We ran r²SCAN+rVV10 on a-Te$_{84}$Ga$_9$Ge$_7$ (remark: a learned potential made the glass) and found that its harmonic vibrational heat capacity per unit mass at 500 K is 0.208 J/g·K and its harmonic vibrational heat capacity per unit mass at 600 K is 0.209 J/g·K.

When ScGaAl2N4 (P3m1) (-1.5% uniaxial strain along [0001]) is calculated with LDA, the calculated band gap is 2.98 eV.

We ran r²SCAN+rVV10 on In$_{25}$Se$_{24}$ (P$\bar{3}$1m, trigonal) and found that its Wulff-averaged surface energy is 0.21 J/m^2, its proportion of the equilibrium particle surface occupied by the dominant facet type is 65 %, its degree of flatness of the equilibrium particle shape is 5.47, its Wulff shape elongation is 1 and its E$_{form}$ (5 nm NP) is -0.514 eV/atom.

When Zn$_3$Ag$_4$MgBa$_2$ (P$\bar{4}$m2, tetragonal) is calculated with r²SCAN, the electron occupation of the 5p subshell per barium atom is 6.0, the occupied Ba 5p band center relative to the Fermi level is -13.97 eV, the electron occupation of the 4d subshell per silver atom is 9.9, the occupied Ag 4d band center relative to the Fermi level is -5.12 eV, the electron occupation of the 3d subshell per zinc atom is 10 and the occupied Zn 3d band center relative to the Fermi level is -7.44 eV.

When tetragonal Nb$_{21}$S$_8$(100)/cubic LaH$_2$(111) is calculated with r²SCAN+rVV10, the ideal work of separation (W$_{sep}$) is 1.92 J/m^2, the shortest interatomic distance across the interface is 1.93 angstrom and the work function difference (film minus the substrate) is 1.39 eV.

We ran GGA-PBEsol on a (10$\bar{1}$0)-oriented film of AuV$_6$ (around 10 Å thick, {541} surface in the parent cubic setting) and found that its cell parameter a is 2.632 angstrom, its b-axis length is 11.15 angstrom, its average nearest-neighbor distance ⟨d$_{NN}$⟩ is 2.448 angstrom and its thickness d from the bottommost to the topmost atom is 8.717 angstrom.

We ran r²SCAN on Ca3LaTl4 (R-3m) and found that its energy width ΔE of the hyperbolic window is 0.00 eV and its mean imaginary dielectric constant ε₂ due to interband transitions at wavelengths of 800 to 2500 nm is 26.

When Sc$_3$NdO$_8$ (Cm, monoclinic) is calculated with SevenNet-0 (machine-learned potential), the speed of sound (shear waves, polycrystal) is 2.915 km/s and the Debye temperature (elastic) is 427.9 K.

When LuCsS$_2$ (P6$_3$/mmc, hexagonal) is calculated with PET-OMat-S (machine-learned potential), the cell volume per atom is 28.1 Å³/atom.

When TcIBr3 (Cc) is calculated with HSE, the calculated lowest direct bandgap is 1.84 eV.

We ran r²SCAN on the (105) surface plane of AgLi$_2$Na$_2$Cl$_5$ (Immm, orthorhombic) and found that its surface energy is 0.19 J/m^2.

We ran HSE on RbScIn2Br6 (R-3) and found that its calculated lowest direct bandgap is 3.67 eV and its calculated E$_g$ (with SOC) is 3.61 eV.

We ran mBEEF on La$_4$GeAsTe$_2$ (P2/m, monoclinic) and found that its N(E) within ~0.2 eV of E$_F$ is 0.349 states/eV per atom.

We ran r²SCAN with HSE06 band edges on Si replacing As in Zn$_2$Sr$_2$As$_3$ (C2/m, monoclinic) (lattice site 4i, frac. coords [0.11, 0, 0.96]) and found that its (0/1-) acceptor level above the valence band is 0.02 eV and its (0/1-) acceptor level below the conduction band is 0.64 eV.

We ran r²SCAN+rVV10 on Se replacing Br (5-fold site) in HfRb$_2$ClBr$_5$ (I4mm, tetragonal) (1 out of 20) and found that its total spin magnetic moment of the cell is 1 μB and its maximum local spin moment is 0.585 μB.

We ran r²SCAN on Mg8NiIr2 (C2/m) and found that its volume-normalized absorption cross section of a small nanosphere in water (400–700 nm) is 18 μm²/μm³ and its volume-normalized absorption cross section of a small nanosphere in water (700–1350 nm) is 4.6 μm²/μm³.

We ran G0W0@r²SCAN (with r²SCAN's spin-orbit coupling added) on Sn$_4$Zr$_3$HfO$_{12}$ (P1, triclinic) and found that its calculated smallest direct gap from G0W0 with spin-orbit coupling is 3.56 eV and its calculated energy of the minimum direct gap above E$_g$ in G₀W₀ with SO coupling is 0.09 eV.

When PtRhMg (Imma, orthorhombic) is calculated with r²SCAN, the volume-normalized absorption cross section of a small nanosphere in water (400–700 nm) is 15 μm²/μm³ and the volume-normalized absorption cross section of a small nanosphere in water (700–1350 nm) is 3.2 μm²/μm³.

We ran GGA-PBEsol on RhCuZr$_2$ (Cmmm, orthorhombic) (superlattice, 2/2 stacking) and found that its cell volume per atom is 17.0 Å³/atom.

We ran r²SCAN on RhVP (Pnma, orthorhombic) and found that its formation energy from the elements is -0.91 eV/atom.

We ran r²SCAN on Au$_2$Pd$_2$Mg (C2/m, monoclinic) and found that its average partial charge on magnesium by Bader partitioning is 1.63 e, its average partial charge on palladium by Bader partitioning is -0.32 e and its average partial charge on gold by Bader partitioning is -0.50 e.

We ran HSE on zinc-blende cadmium(II) selenide (F$\bar{4}$3m, cubic) and found that its calculated band gap is 1.51 eV. Experimentally, it has a band gap of 1.7 eV (zincblende, 300 K).

When CuNbTi (P2$_1$/m, monoclinic) is calculated with r²SCAN, the cell volume per atom is 15.5 Å³/atom.

We ran r²SCAN on SnGa$_4$Ba$_2$Ge$_3$ (P$\bar{4}$m2, tetragonal) and found that its wavelength of the reflectance dip is 610 nm and its dip reflectance is 54 %.

We ran GGA-PBEsol on ZnCdSeTe (Pmm2, orthorhombic) ((001) in-plane biaxial strain of +1%) and found that its strain energy per atom is 0.797 meV per atom and its mean in-plane stress σ$_∥$ (positive = tensile) is 0.525 GPa.

We ran r²SCAN+U+rVV10 on MnTl$_2$I$_5$ (P1, triclinic) and found that its energy above the ground-state hull is 98 meV per atom, its ρ is 5.87 g/cc and its formation energy with SOC is -0.547 eV/atom.

We ran r²SCAN+U+rVV10 shifted to the HSE06 gap on C5H6N2NiO6 (P-1) and found that its optical absorption edge at 1 μm⁻¹ (direct transitions only) is 5.11 eV, its calculated absorption threshold measured from the band-gap energy is 0.52 eV, its optical absorption edge at 10 μm⁻¹ (direct transitions only) is 5.34 eV, its optical absorption coefficient for vertical transitions at a wavelength of 589 nm is 0.00 per μm and its photovoltaic efficiency limit of a 0.5 μm film from direct optical transitions is 0.0 %.

When In$_2$CuAsS$_2$ (I$\bar{4}$m2, tetragonal) is calculated with r²SCAN+rVV10, the shear elastic modulus is 26 GPa and the modulus of elasticity is 69 GPa.

When Ir$_2$YLaAs$_2$ (Pmm2, orthorhombic) (superlattice, 2/2 stacking) is calculated with r²SCAN, the cell volume per atom is 21.2 Å³/atom.

When the (110) surface of AgInSn (F-43m) (9.3 Å film) is calculated with HSE, the N(E) within ~0.2 eV of E$_F$ is 0.282 states/eV per atom.

When Pt$_6$MnTi$_5$ (Immm, orthorhombic) is calculated with r²SCAN, the calculated E$_g$ (with SOC) is 0.00 eV.

We ran PET-OMat-S (machine-learned potential) on Sn3Ge7 (I-4m2) (remark: without LO-TO splitting) and found that its ω$_{max}$(Γ) is 257 cm^-1.